Within DFT-r2SCAN, Rb6OBr4 (space group R-3c) is found to have a r2SCAN gap without the coupling of 2.08 eV.
Within DFT-r2SCAN, Li2NaPS4 (space group I-42m) is found to have a r2SCAN gap without the coupling of 2.85 eV.